DFT results

## Ba2LuO5 in P-1, triclinic
DFT (r2SCAN) results
unit cell volume: 545.3 Å³
number of formula units Z: 4
volume per atom: 17.04 Å³

## B12Np in Fm-3m, cubic
DFT (r2SCAN) results
unit cell volume (52 atoms): 419.9 Å³
volume per atom: 8.075 Å³

## Mg3O5Ru in C2/m, monoclinic
DFT (r2SCAN) results
volume of the conventional unit cell (144 atoms): 1515 Å³

## C16H16N4O in P-1, triclinic
r2SCAN+rVV10 results
volume of the unit cell: 678.6 Å³
number of formula units Z: 2
volume per atom: 9.170 Å³

## Si2TiW3 in Fdd2, orthorhombic
DFT (r2SCAN) results
unit cell volume (48 atoms): 697.4 Å³

## EuSnTeO6 in P312
DFT (r2SCAN) results
cell volume (9 atoms): 129.5 Å³
volume per atom: 14.39 Å³

## HgIn2Se2 in P-6m2
DFT (r2SCAN) results
cell volume (Z = 1): 161.8 Å³

## Al2Co7 in P-3m1, trigonal
EAM (force field) results
conventional cell volume: 107.4 Å³
number of atoms in the cell: 9
volume per atom: 11.93 Å³

## AuPt5 in P4/mmm, tetragonal
HSE03 results
unit cell volume: 93.45 Å³
number of formula units Z: 1

## In2Se4Zn in I-4, tetragonal
r2SCAN+rVV10 results
unit-cell volume (Z = 2): 375.1 Å³

## half-Heusler BiPtSc
DFT-PBEsol results
conventional cell volume (Z = 4): 268.0 Å³

## LiNO3 in R-3c, rhombohedral
optB86b-vdW results
unit cell volume (hexagonal axes, 30 atoms): 286.5 Å³